KS8 [#119] was studied in r2SCAN+D4, where its volume of the conventional unit cell equals 508.7 Å³ and its number of formula units Z equals 2.
LaCu2Ga3 [#191] was studied in OFR2, where its volume of the conventional unit cell (Z = 1) equals 101.0 Å³.